DFT results

| compound | symmetry | system | theory | remark | maximum power factor per unit relaxation time (PF/τ) at room temperature [×10¹⁰ W/(m K² s)] | maximum power factor per unit relaxation time (PF/τ) at 600 K [×10¹⁰ W/(m K² s)] | maximum power factor per unit relaxation time (PF/τ) at 900 K [×10¹⁰ W/(m K² s)] |
|---|---|---|---|---|---|---|---|
| Ag₂BeGeS₄ | #82 | conduction electrons | r2SCAN with spin–orbit coupling | - | 5.6 | 16 | 26 |
| BiMg2ScO6 | R3 | electrons | r2SCAN with spin–orbit coupling | - | 2.9 | 7.9 | 13 |
| Bi₂SnSe₄ | #166 | valence-band holes | HSE06 with spin–orbit coupling | - | 37 | 79 | 93 |
| La2AgGaS5 | Cmc21 | electrons | HSE06 with spin–orbit coupling | - | 11 | 18 | 26 |
| Dy2O2(SO4) | C2/c | holes | DFT-HSE06 | - | 41 | 56 | 55 |
| KLiTe | #129 | valence-band holes | r2SCAN with spin–orbit coupling | - | 6.1 | 13 | 25 |
| Sr₂FeH₆ | #225 | conduction electrons | r2SCAN with spin–orbit coupling | - | 15 | 41 | 62 |
| Ge₃TeSe₂ | #156 | valence-band holes | r2SCAN with spin–orbit coupling | The undoped crystal's own electrons and holes change the coefficient by 10 μV/K or more up to 10¹⁸ per cm³ at 600 K and up to 10¹⁹ at 900 K, and the second set's often at heavier doping and lower temperature too. Those values, of which some even have their sign reversed, hang on the gap, and on giving electrons and holes the same relaxation time. r2SCAN usually makes a gap too narrow. HSE06 gives these bands a gap of 0.55 eV | 17 | 48 | 80 |